Calculated properties

DFT (r2SCAN) run on Sc2(HPO3)3 (P63/m) finished: H–P nearest-neighbor distance = 1.40 Å, P–O nearest-neighbor distance = 1.52 Å, Sc–O nearest-neighbor distance = 2.02 Å
DFT (r2SCAN) run on Ni₂Pd₈Zn (C2/m) finished: Ni–Pd nearest-neighbor distance = 2.59 Å, Pd–Zn nearest-neighbor distance = 2.65 Å
DFT (r2SCAN) run on NiCu₂Al₃ (Cmmm) finished: Ni–Al nearest-neighbor distance = 2.46 Å, NN Cu–Cu separation = 2.49 Å
r2SCAN+rVV10 run on C11H10Cu2I2N2S (P-1) finished: H–C nearest-neighbor distance = 1.08 Å, N–C nearest-neighbor distance = 1.34 Å, NN C–C separation = 1.38 Å, C–S nearest-neighbor distance = 1.76 Å, N–Cu nearest-neighbor distance = 1.99 Å, Cu–I nearest-neighbor distance = 2.57 Å
r2SCAN+rVV10 run on SrMg2Bi2 (C2/m) finished: Mg–Bi nearest-neighbor distance = 2.93 Å, Sr–Bi nearest-neighbor distance = 3.36 Å
DFT (r2SCAN) run on Hf6ZnC4 (Cmcm) finished: Hf–C nearest-neighbor distance = 2.23 Å, Hf–Zn nearest-neighbor distance = 2.68 Å
r2SCAN+U+rVV10 run on CsV₂Cl₈ (C2/m) finished: V–Cl nearest-neighbor distance = 2.18 Å, Cs–Cl nearest-neighbor distance = 3.49 Å
DFT (r2SCAN) run on Zr₃Ti₃CoSe₂ (P6̄2m) finished: Ti–Co nearest-neighbor distance = 2.44 Å, Zr–Se nearest-neighbor distance = 2.78 Å
DFT (r2SCAN) run on Ca₃Pm₂UN₆ (C2/m) finished: U–N nearest-neighbor distance = 2.22 Å, Pm–N nearest-neighbor distance = 2.49 Å, Ca–N nearest-neighbor distance = 2.51 Å
r2SCAN+U run on melilite-type K₂CoV₂O₇ finished: V–O nearest-neighbor distance = 1.65 Å, Co–O nearest-neighbor distance = 1.95 Å, K–O nearest-neighbor distance = 2.75 Å
r2SCAN+rVV10 run on BaSn2Sb2 (R-3m) finished: Sn–Sb nearest-neighbor distance = 2.98 Å, Ba–Sb nearest-neighbor distance = 3.47 Å
r2SCAN+rVV10 run on GdPo (P6̄m2) finished: Gd–Po nearest-neighbor distance = 3.21 Å